Mg5ZnCl12 (C2/m) was studied in r2SCAN+rVV10, where its E<sub>form</sub> equals -2.09 eV per atom.

Within r²SCAN, MgMoPt<sub>6</sub> (P4/mmm) is found to have a N(E<sub>F</sub>) including spin-orbit coupling of 0.51 per eV per atom.

Within r²SCAN, Ba<sub>2</sub>Ca<sub>2</sub>Ni<sub>3</sub>C<sub>5</sub> (C2/m) is found to have a ρλ figure of merit along the worst transport axis of 281 ×10⁻¹⁶ Ω m².

Within r²SCAN, La<sub>3</sub>Co<sub>3</sub>Zn (Cmcm) is found to have a net magnetization of 0.00 μ_B/atom.

Within r²SCAN, BaLa<sub>5</sub>In<sub>4</sub> (P4/mmm) is found to have an average Bader volume of Ba of 42.9 Å^3, an average Bader volume of La of 31.9 Å^3 and an average Bader volume of In of 36.7 Å^3.

Within r2SCAN + spin-orbit coupling, AlGeSe (R-3m) (remark: The undoped crystal's own electrons and holes change the coefficient by 10 μV/K or more up to 10¹⁸ per cm³ at 900 K, and the second set's often at heavier doping and lower temperature too. Those values hang on the gap, and on giving electrons and holes the same relaxation time. r2SCAN usually makes a gap too narrow. HSE06 gives these bands a gap of 1.27 eV) is found to have an undoped electrical conductivity over relaxation time along the a axis at 600 K of 0.00064 ×10¹⁸ per Ω m s, an undoped electrical conductivity over relaxation time along the a axis at 900 K of 0.028 ×10¹⁸ per Ω m s, a ratio of c-axis electrical conductivity to relaxation time at 600 K without doping of 0.00014 ×10¹⁸ per Ω m s and a ratio of c-axis electrical conductivity to relaxation time at 900 K without doping of 0.0066 ×10¹⁸ per Ω m s.

CaGa<sub>2</sub>Te<sub>4</sub> (Cccm) was studied in r2SCAN+rVV10, where its modulus of the gallium nuclear quadrupole coupling e²Qq/h equals 4.67 MHz and its highest NQR transition frequency for Ga equals 2.61 MHz.

Within r2SCAN+rVV10, with independent particles, In<sub>5</sub>Sn<sub>2</sub>Bi<sub>5</sub> (C2/m) is found to have an extinction coefficient κ of the film at a wavelength of 193 nm of 1.95 and a refractive index n of the film at 193 nm of 0.36.

Nb<sub>6</sub>Mo<sub>5</sub>Pd (Immm) was studied in r²SCAN, where its unscreened Drude plasma energy equals 4.47 eV, its minimum unscreened plasma energy over polarizations equals 4.21 eV, its energy of the lowest plasmon mode equals 11.24 eV, its −ε′/ε″ (633 nm) equals 0.37, its absorptance averaged over the solar spectrum in the opaque limit equals 32 % and its daylight transmittance of a 10 nm film equals 15 %.

Within BLYP, MnCo<sub>2</sub>Sn (P4/mmm) is found to have an average DOS within approximately ±0.4 eV of the Fermi level of 0.556 states/eV per atom, a spin polarization near the Fermi level of 30.98 % and a maximum local spin moment of 3.218 Bohr magnetons. In experiments on MnCo2Sn (L2_1, Fm-3m), the ordered moment is 3.6 μB (for Mn).

Cs3Dy2US6 (C2/m) was studied in r2SCAN+rVV10, where its abs(m<sub>s</sub>) on U (SOC, no 4f moments) equals 2.43 Bohr magnetons and its total m<sub>s</sub> (with SOC, excl. 4f) equals 2.90 μB per formula unit.

Cd<sub>2</sub>AuGaTe<sub>4</sub> (I-4) was studied in r2SCAN+rVV10, where its E<sub>form</sub> equals -0.36 eV per atom.

CaLaCeZn (I4/mmm) was studied in PET-OMat-S (machine-learned potential), where its lowest zone-center optical phonon frequency (negative if imaginary) equals 41.42 cm-1.

PdTa3S6 (P63/mcm) was studied in r²SCAN, where its Ta–S nearest-neighbor distance equals 2.47 Å and its Pd–S nearest-neighbor distance equals 2.52 Å.

Sc6MnIr5 (Cmmm) was studied in r²SCAN, where its net magnetization equals 0.35 μ_B/atom.

LaCoAsN (P4/nmm) was studied in HSE, where its computed electronic band gap equals 0.00 eV.